Computed values

Compound & Symmetry & Theory & Remark & Result \\
\hline
C$_2$H$_2$BClF$_3$N & P$\bar{1}$ & r²SCAN+D3(BJ) & doubtful & hole mass (harmonic mean over directions) 5.089 m_e \\
Sr2SiGeO6 & P21 & r²SCAN & - & hole mass (harmonic mean over directions) 4.490 m_e; shear modulus (Hill average) 33.28 GPa; Young's modulus (Hill average) 84.59 GPa; Poisson's ratio (Hill average) 0.271; longitudinal speed of sound in a polycrystal 5.010 km/s \\